DFT results

Compound; Space group; Functional; Remark; Result; experiment
K4HgP2; R-3m; r2SCAN+rVV10; -; "maximum phonon frequency 365 cm⁻¹; highest LO phonon frequency at Γ 365 cm⁻¹; phonon band center 125 cm⁻¹; θD (from mean phonon frequency) 240 K; widest phononic band gap 124 cm⁻¹; E_ZPE 23.3 meV/atom"; -
monoclinic B2 Cu2 S3 Se1; C2, monoclinic; r2SCAN; -; "maximum phonon frequency 692 cm⁻¹; highest LO phonon frequency at Γ 669 cm⁻¹; phonon band center 318 cm⁻¹; θD (from mean phonon frequency) 611 K; widest phononic band gap 118 cm⁻¹; E_ZPE 59.2 meV/atom"; -
AgSb2TeSe3; R-3m; r2SCAN+rVV10; -; "maximum phonon frequency 207 cm⁻¹; phonon band center 102 cm⁻¹; θD (from mean phonon frequency) 195 K; widest phononic band gap 7 cm⁻¹; E_ZPE 18.9 meV/atom; specific heat capacity at constant volume cV (T = 298 K) 0.238 kJ/(kg K)"; -
K3Sc3SnS8; R-3m; r2SCAN; -; "maximum phonon frequency 373 cm⁻¹; highest LO phonon frequency at Γ 373 cm⁻¹; phonon band center 196 cm⁻¹; θD (from mean phonon frequency) 376 K; widest phononic band gap 0 cm⁻¹; E_ZPE 36.4 meV/atom"; -
tetragonal Ag1 Cu1 O4 P1; I-4, tetragonal; r2SCAN; -; "maximum phonon frequency 1038 cm⁻¹; phonon band center 407 cm⁻¹; θD (from mean phonon frequency) 780 K; widest phononic band gap 322 cm⁻¹; E_ZPE 75.6 meV/atom; specific heat capacity at constant volume cV (T = 298 K) 0.470 kJ/(kg K)"; -
spinel ZnMn2O4; -; r2SCAN+U; -; "maximum phonon frequency 702 cm⁻¹; highest LO phonon frequency at Γ 690 cm⁻¹; phonon band center 364 cm⁻¹; θD (from mean phonon frequency) 698 K; widest phononic band gap 0 cm⁻¹; E_ZPE 67.6 meV/atom"; -
CaIrAsO6; P-31c; r2SCAN; "has imaginary modes; may be too low, without LO-TO splitting"; maximum phonon frequency 723 cm⁻¹; -
rhombohedral Au1 Ga1 O2; R-3m, rhombohedral; r2SCAN; may be too low, without LO-TO splitting; maximum phonon frequency 710 cm⁻¹; -
orthorhombic K2 Li14 O14 Pb3; Immm, orthorhombic; r2SCAN; -; "maximum phonon frequency 727 cm⁻¹; highest LO phonon frequency at Γ 715 cm⁻¹; phonon band center 364 cm⁻¹; θD (from mean phonon frequency) 699 K; widest phononic band gap 0 cm⁻¹; E_ZPE 67.7 meV/atom"; -
rhombohedral Ba3 In1 La1 Se6; R-3c, rhombohedral; r2SCAN+rVV10; -; "maximum phonon frequency 203 cm⁻¹; highest LO phonon frequency at Γ 203 cm⁻¹; phonon band center 109 cm⁻¹; θD (from mean phonon frequency) 209 K; widest phononic band gap 0 cm⁻¹; E_ZPE 20.3 meV/atom"; -
monoclinic Ni1 O6 Pt1 Sr2; Cm, monoclinic; r2SCAN+U; "has imaginary modes; may be too low, without LO-TO splitting"; maximum phonon frequency 698 cm⁻¹; -
3R-AgNiO2; R-3m; r2SCAN+U; "has imaginary modes; may be too low, without LO-TO splitting"; maximum phonon frequency 611 cm⁻¹; -
PbCl2-type BaBrCl; -; r2SCAN+rVV10; -; "maximum phonon frequency 189 cm⁻¹; highest LO phonon frequency at Γ 189 cm⁻¹; phonon band center 103 cm⁻¹; θD (from mean phonon frequency) 198 K; widest phononic band gap 0 cm⁻¹; E_ZPE 19.2 meV/atom"; -
orthorhombic Ag1 Na3 O2; Ibam, orthorhombic; r2SCAN; -; "maximum phonon frequency 548 cm⁻¹; highest LO phonon frequency at Γ 548 cm⁻¹; phonon band center 235 cm⁻¹; θD (from mean phonon frequency) 452 K; widest phononic band gap 30 cm⁻¹; E_ZPE 43.8 meV/atom"; -
trigonal Bi2 Se3; P-3m1, trigonal; r2SCAN+rVV10; -; "maximum phonon frequency 184 cm⁻¹; phonon band center 103 cm⁻¹; θD (from mean phonon frequency) 197 K; widest phononic band gap 0 cm⁻¹; E_ZPE 19.1 meV/atom; specific heat capacity at constant volume cV (T = 298 K) 0.186 kJ/(kg K)"; Bi2 Se3 (R-3m): Debye temperature 182 K
orthorhombic Ag1 Lu1 Se2; P2_12_12_1, orthorhombic; r2SCAN; -; "maximum phonon frequency 207 cm⁻¹; highest LO phonon frequency at Γ 207 cm⁻¹; phonon band center 111 cm⁻¹; θD (from mean phonon frequency) 213 K; widest phononic band gap 0 cm⁻¹; E_ZPE 20.6 meV/atom"; -
orthorhombic Ca2 S3 Sr1; Immm, orthorhombic; r2SCAN; -; "maximum phonon frequency 333 cm⁻¹; highest LO phonon frequency at Γ 333 cm⁻¹; phonon band center 185 cm⁻¹; θD (from mean phonon frequency) 355 K; widest phononic band gap 0 cm⁻¹; E_ZPE 34.4 meV/atom"; -
As2SeS2; P21/c; r2SCAN+rVV10; -; "maximum phonon frequency 376 cm⁻¹; highest LO phonon frequency at Γ 374 cm⁻¹; phonon band center 184 cm⁻¹; θD (from mean phonon frequency) 353 K; widest phononic band gap 29 cm⁻¹; E_ZPE 34.3 meV/atom"; -
orthorhombic Sb1 Se3 V1; Pnma, orthorhombic; r2SCAN+rVV10; -; "maximum phonon frequency 318 cm⁻¹; highest LO phonon frequency at Γ 318 cm⁻¹; phonon band center 153 cm⁻¹; θD (from mean phonon frequency) 294 K; widest phononic band gap 51 cm⁻¹; E_ZPE 28.5 meV/atom"; -
Na4FeO3; Cc; r2SCAN+U; -; "maximum phonon frequency 633 cm⁻¹; highest LO phonon frequency at Γ 633 cm⁻¹; phonon band center 262 cm⁻¹; θD (from mean phonon frequency) 502 K; widest phononic band gap 123 cm⁻¹; E_ZPE 48.7 meV/atom"; -
CuBSeS; Cc; r2SCAN; -; "maximum phonon frequency 668 cm⁻¹; highest LO phonon frequency at Γ 649 cm⁻¹; phonon band center 298 cm⁻¹; θD (from mean phonon frequency) 573 K; widest phononic band gap 116 cm⁻¹; E_ZPE 55.5 meV/atom"; -
trigonal F6 Mg2 Sn1; P-31m, trigonal; r2SCAN; -; "maximum phonon frequency 562 cm⁻¹; highest LO phonon frequency at Γ 562 cm⁻¹; phonon band center 265 cm⁻¹; θD (from mean phonon frequency) 508 K; widest phononic band gap 0 cm⁻¹; E_ZPE 49.2 meV/atom"; -
6H-perovskite Ba3CaSb2O9; -; r2SCAN; -; "maximum phonon frequency 765 cm⁻¹; phonon band center 303 cm⁻¹; θD (from mean phonon frequency) 581 K; widest phononic band gap 63 cm⁻¹; E_ZPE 56.3 meV/atom; specific heat capacity at constant volume cV (T = 298 K) 0.361 kJ/(kg K)"; -
rhombohedral O1 Zn1; R3m, rhombohedral; r2SCAN; -; "maximum phonon frequency 564 cm⁻¹; highest LO phonon frequency at Γ 564 cm⁻¹; phonon band center 318 cm⁻¹; θD (from mean phonon frequency) 611 K; widest phononic band gap 115 cm⁻¹; E_ZPE 59.2 meV/atom"; O1 Zn1 (wurtzite, P63mc): zone-centre LO phonon 574 cm⁻¹ (A1, bulk sample, Raman spectroscopy), Debye temperature 416 K (calorimetric, low-temperature limit)